First-principles data

Within MACE-MPA-0 (machine-learned potential), rhombohedral CsO6Te2 [R-3m] (remark: doubtful) is found to have a unit cell volume (hexagonal axes) of 883.9 Å³, a number of atoms in the cell of 54 and a volume per atom of 16.37 Å³. PbTh(PO4)2 [I-4m2] was studied in r²SCAN, where its cell volume V (24 atoms) equals 327.8 Å³. LaTlInYSe4 [P2/m] was studied in PBEsol, where its volume of the unit cell equals 231.4 Å³, its number of atoms in the cell equals 8 and its volume per atom equals 28.93 Å³. rhombohedral BaO2Sr [R-3m] was studied in r²SCAN, where its unit cell volume (hexagonal axes) equals 230.0 Å³, its number of formula units Z equals 3 and its volume per atom equals 19.17 Å³.